Ir3Ge [Pm-3m, No. 221] was studied in MS-B86bl, where its energy of formation equals 0.03 eV per atom. Within r2SCAN, V2BC [Amm2] is found to have a lowest optical phonon at the zone centre (negative if imaginary) of 264.8 cm⁻¹. Pd3Ge2 [Cmcm, No. 63] was studied in r2SCAN, where its nearest neighbours (Pd–Ge) equals 2.55 Å. Nb2Co3Ga [P63/mmc, No. 194] was studied in r2SCAN, where its shear modulus equals 81.4 GPa, its Young's modulus equals 213 GPa, its Poisson ratio equals 0.31, its density equals 8.72 g/cm³, its hydrostatic bulk modulus equals 188 GPa and its universal anisotropy index equals 0.24. Within r2SCAN, SrPd3Ag2 [P6/mmm, No. 191] is found to have a resistivity at 300 K of 11.0 μΩ cm. Within r2SCAN+rVV10, the PtCoO2(0001)/Ti5Al2C3(0001) interface is found to have a work of separation of 7.50 J/m², a shortest distance across of 2.37 Å and a contact potential of 0.859 eV. LiSc3Pu3S8 [R-3m, No. 166] was studied in r2SCAN, where its net moment equals 0.00 μB per atom. Within PBEsol, TaNbCo3Ni [R3m, No. 160] (remark: without LO-TO splitting) is found to have a top optical phonon of 387 cm⁻¹. ScCo in contact with 3C-SiC(110) was studied in r2SCAN, where its interface energy equals 1.02 J/m². Within PBEsol, Pt5Cu [I4/mmm, No. 139] is found to have a net moment of 0.00 μB per atom. K3VO(CO3)(O2)2 [Cm] was studied in r2SCAN (remark: signs depend on the cell's orientation), where its Pockels coefficient (r51) equals -2.67 pm/V, its Pockels coefficient (r11) equals -2.50 pm/V, its Pockels coefficient (r31) equals -2.17 pm/V, its Pockels coefficient (r13) equals -1.67 pm/V, its Pockels coefficient (r42) equals -1.63 pm/V and its Pockels coefficient (r23) equals -1.57 pm/V. Within r2SCAN, Sr2Ir3AuGa4 [P-4m2, No. 115] is found to have a colour CIELAB (L*) of 80, a colour CIELAB (a*) of 3, a colour CIELAB (b*) of 0.00 and a colour CIELAB (C*) of 3.